DFT results

DFT (r2SCAN) gives the Pt-Cu-Au compound PtCu2Au3 (space group C2/m) a mean Pt Bader volume of 17.5 Å3, a mean Cu Bader volume of 10.9 Å3 and a mean Au Bader volume of 17.4 Å3.
DFT (r2SCAN) gives Mg3Ru5P4 (magnesium ruthenium phosphide) (space group Pm) a mean Mg Bader volume of 5.3 Å3, a mean Ru Bader volume of 17.4 Å3 and a mean P Bader volume of 16.5 Å3.
DFT (r2SCAN) predicts that the Nb-Mn-Pt compound NbMn3Pt12 (space group P4/mmm) has a mean Nb Bader volume of 11.3 Å3, a mean Mn Bader volume of 9.7 Å3 and a mean Pt Bader volume of 16.8 Å3.
DFT (r2SCAN) predicts that Zr10Ge7 (zirconium germanide) (space group P-31m) has a mean Zr Bader volume of 16.1 Å3 and a mean Ge Bader volume of 24.5 Å3.
DFT (r2SCAN) gives LaYCo8B2 (lanthanum yttrium cobalt boride) (space group P6/mmm) a mean La Bader volume of 19.2 Å3, a mean Y Bader volume of 13.5 Å3, a mean Co Bader volume of 12.7 Å3 and a mean B Bader volume of 8.4 Å3.
DFT (r2SCAN) predicts that the Sc-Pd-In compound ScPd2In3 (space group Pmc2_1) has a mean Sc Bader volume of 12.1 Å3, a mean Pd Bader volume of 22.5 Å3 and a mean In Bader volume of 20.8 Å3.
r2SCAN+rVV10 predicts that CsHo3Te5 (cesium holmium telluride) (space group Pnma) has a mean Cs Bader volume of 40.8 Å3, a mean Ho Bader volume of 17.3 Å3 and a mean Te Bader volume of 46.7 Å3.
DFT (r2SCAN) predicts that RaTc2P2 (space group I4/mmm) has a mean Ra Bader volume of 29.2 Å3, a mean Tc Bader volume of 17.0 Å3 and a mean P Bader volume of 21.3 Å3.
DFT (r2SCAN) predicts that Ca2FePt2 (space group Immm) has a mean Ca Bader volume of 13.8 Å3, a mean Fe Bader volume of 18.3 Å3 and a mean Pt Bader volume of 29.1 Å3.
r2SCAN+rVV10 gives MgGeS3 (space group P2_1/c) a mean Mg Bader volume of 6.4 Å3, a mean Ge Bader volume of 12.7 Å3 and a mean S Bader volume of 32.8 Å3.
r2SCAN+rVV10 predicts that Sr8P5Cl (space group I-4) has a mean Sr Bader volume of 20.2 Å3, a mean P Bader volume of 39.9 Å3 and a mean Cl Bader volume of 32.6 Å3.
DFT (r2SCAN) predicts that Y6BiP2S3 (space group C2/m) has a mean Y Bader volume of 15.7 Å3, a mean Bi Bader volume of 38.4 Å3, a mean P Bader volume of 31.1 Å3 and a mean S Bader volume of 29.1 Å3.